Computed values

According to DFT (r2SCAN), La2Ag3AuGa4 (P-4m2) has a states at Fermi level with spin-orbit coupling of 0.59 per eV per atom.

According to DFT (r2SCAN), a (012)-oriented KSrNbVO6 surface (Fddd) has a surface energy of 0.95 J/m².

According to MACE-MPA-0 (machine-learned potential), MgHg3S2Te2 (R3m) (biaxial ε∥ = -2%, (0001) plane) has a volume of 30.7 Å³ per atom.

At the DFT (r2SCAN) level, LaRh2GeN (Cmcm) shows a quadrupole coupling size (N) of 1.71 MHz and a highest NQR line (N) of 1.37 MHz.

According to DFT (r2SCAN), Cs3SiTe3 (C2/m) has a formation energy of -1.02 eV per atom.

According to DFT (r2SCAN), a dilute As impurity in L10 NiPt (P4/mmm) (remark: it replaces Ni) has a heat of solution at saturation of 0.81 eV and a change of volume of 5.3 Å³ per solute atom.

At the r²SCAN-L level, BaAg2Ga2 (I4/mmm) shows a formation energy of -0.32 eV per atom.

According to DFT (r2SCAN), YPd4Ge (Pmma) has a mean Bader charge (Y) of 1.80 e, a mean Bader charge (Pd) of -0.53 e and a mean Bader charge (Ge) of 0.30 e.

According to DFT (r2SCAN), AgCuAl2S4 (I-42m) has a density of 3.73 g/cm³, an energy above competing phases of 39 meV/atom and a cohesive energy of 4.12 eV/atom.

At the DFT (r2SCAN) level, a (111)-oriented C15 ZrFe2 surface (Fd-3m) (top layer 3 Fe, then Zr) shows a work function of 4.30 eV.

According to DFT (r2SCAN), YAuGa (P-6m2) has a permittivity at 633 nm (ε1) of 2.7 and a permittivity at 633 nm (ε2) of 17.

At the hybrid DFT (HSE06) level, a (110)-oriented MgSc4Ag5 surface (P4/mmm) (slab thickness = 9.4 Å) shows a work function of 3.67 eV.

At the r²SCAN+D3(BJ)-ATM level, a (110)-oriented HfMoO4 surface (I41/amd) (slab thickness = 7.0 Å) shows a surface energy of 1.69 J/m².

At the r²SCAN with HSE06 band edges level, the Ta_i defect in M-TbTaO4 (remark: further charges may be stable) shows a unpaired electrons (charge +5) of 0.00, a unpaired electrons (charge +3) of 0.00, a unpaired electrons (charge +2) of 1, a unpaired electrons (charge +1) of 0.00, a unpaired electrons (charge 0) of 1 and a unpaired electrons (charge -1) of 0.00.

According to DFT (r2SCAN), BaPt4B (P6/mmm) has an interband ε2 (3 eV) of 13 and an interband ε2 (5 eV) of 6.3.

According to DFT (r2SCAN), ScZrIr6 (P4/mmm) has an interband ε2 (3 eV) of 20 and an interband ε2 (5 eV) of 13.

According to DFT (r2SCAN), CoCu2Al3 (P3m1) has a density of states within about 0.4 eV of the Fermi level of 0.406 states/eV per atom, a spin polarisation near the Fermi level of -20.73 % and a largest spin moment on one atom of 1.047 μB.

At the r²SCAN with HSE06 band edges level, the S_As defect in Cd2SiAs4 (Pnma) (4c site (0.1, 0.25, 0.96)) (remark: further charges may be stable) shows a transition level below conduction band (+1/0) of 0.02 eV.

At the r²SCAN+U level, CuCo2Fe3(PO4)6 (P1) shows a nearest neighbours (P–O) of 1.51 Å, a nearest neighbours (Fe–O) of 1.90 Å, a nearest neighbours (Cu–O) of 1.91 Å and a nearest neighbours (Co–O) of 2.04 Å.

At the r²SCAN+rVV10 level, La4PtAsTe2 (P2/m) shows a resistivity times mean free path along worst axis of 45.2 ×10⁻¹⁶ Ω m².

At the DFT (r2SCAN) level, NdB4 (P4/mbm) shows a highest phonon frequency of 1113 cm-1, a mean phonon frequency of 543 cm-1, a Debye temperature of the mean phonon frequency of 1042 K, a widest phonon gap of 96 cm-1, a zero point energy of 101.0 meV/atom and an isochoric specific heat at 298 K of 0.390 J/(g K).

At the r²SCAN+rVV10 level, Tl2Ca3Cl8 (C2/m) shows a hole mass (at 11° from a) of 1.6 m_e, a hole mass (at 11° from the normal to the ab plane) of 2.5 m_e and a hole mass (along b) of 6.6 m_e.

At the r²SCAN+rVV10 level, a (001)-oriented KTlBr4 surface (Pnna) (top layer 2 Br, then TlBr2) shows an outer atoms move out from slab middle (Br) of -0.12 Å.

At the G0W0+BSE level, Ba3ZnO4 (R-3c) shows a binding energy of the lowest direct exciton of 0.572 eV and a refractive index at 589 nm with excitons of 2.060.